{"formula": "IrSiTe", "sg": "P2_1/c", "xc": "r²SCAN+rVV10", "unit-cell volume [Å³]": 231.1, "number of atoms in the cell": 12}
{"formula": "BaCoN", "sg": "Pnma", "xc": "r²SCAN", "unit-cell volume (36 atoms) [Å³]": 731.2}
{"formula": "HfNb2Ni6Ga3", "sg": "Immm", "xc": "HISS", "unit-cell volume [Å³]": 314.7, "number of formula units Z": 2}
{"formula": "BePtTe3", "sg": "R-3", "xc": "r²SCAN+rVV10", "unit-cell volume (hexagonal axes) [Å³]": 768.3, "number of atoms in the cell": 30}
{"formula": "Ta2O5", "sg": "P-1", "xc": "AM05", "unit-cell volume (7 atoms) [Å³]": 96.47, "volume per atom [Å³]": 13.78}
{"formula": "Rb2CdO2", "sg": "I4/mmm", "xc": "GGA-PBEsol", "unit-cell volume [Å³]": 240.0, "number of formula units Z": 2}
{"formula": "Cd2HfSnO6", "sg": "R3", "xc": "r²SCANh", "unit-cell volume (hexagonal axes) [Å³]": 389.7, "number of atoms in the cell": 30}
{"formula": "wurtzite CdTe", "sg": "P6_3mc", "xc": "Stillinger-Weber (force field)", "unit-cell volume (4 atoms) [Å³]": 135.9}
{"formula": "Cu", "xc": "GGA-PBE", "unit-cell volume [Å³]": 47.56, "number of atoms in the cell": 4}
{"formula": "Sr2ZrHfO6", "sg": "P4/mbm", "xc": "GGA-PBEsol", "unit-cell volume [Å³]": 272.5, "number of formula units Z": 2}
{"formula": "Cs2Pd2Pt", "sg": "R-3m", "xc": "r²SCAN", "unit-cell volume (hexagonal axes) [Å³]": 617.1, "number of atoms in the cell": 15, "volume per atom [Å³]": 41.14}
{"formula": "LiSrAlF6", "sg": "P-31c", "xc": "GGA-PBE", "unit-cell volume (Z = 2) [Å³]": 238.3}
{"formula": "BeZnB", "sg": "F-43m", "xc": "GGA-PBEsol", "unit-cell volume (Z = 4) [Å³]": 118.6, "volume per atom [Å³]": 9.882}
{"formula": "RaAuSi", "sg": "P-6m2", "xc": "r²SCAN", "unit-cell volume [Å³]": 85.98, "number of formula units Z": 1, "volume per atom [Å³]": 28.66}
{"formula": "BaLa2Nb2O9", "sg": "I4/mmm", "xc": "HSE", "unit-cell volume (28 atoms) [Å³]": 395.6}
{"formula": "Cu2HgTiTe4", "sg": "I-42m", "xc": "BEEF-vdW", "unit-cell volume (16 atoms) [Å³]": 489.5}
{"formula": "GaP", "xc": "r²SCAN", "unit-cell volume (Z = 4) [Å³]": 164.5}
{"formula": "Cd2Zn3S5", "sg": "I-4m2", "xc": "GGA-PBEsol", "unit-cell volume (20 atoms) [Å³]": 425.4}
{"formula": "Sr2ZrTiO6", "sg": "I4/m", "xc": "r²SCAN", "unit-cell volume (20 atoms) [Å³]": 258.0, "volume per atom [Å³]": 12.90}
{"formula": "Sr2LuNbO6", "sg": "C2/m", "xc": "MACE-MPA-0 (machine-learned potential)", "unit-cell volume (Z = 2) [Å³]": 283.9}
{"formula": "Fe5NiAs6", "sg": "C2/m", "xc": "r²SCAN", "unit-cell volume (Z = 2) [Å³]": 347.3}
{"formula": "PdTe", "sg": "F-43m", "xc": "optB88-vdW", "unit-cell volume (8 atoms) [Å³]": 229.0, "volume per atom [Å³]": 28.62}
{"formula": "CdSe", "sg": "Cmc2_1", "xc": "GGA-PBE", "unit-cell volume (Z = 4) [Å³]": 236.7}
{"formula": "NbP", "sg": "P-6m2", "xc": "GGA-PBEsol", "unit-cell volume (Z = 1) [Å³]": 31.13, "volume per atom [Å³]": 15.56}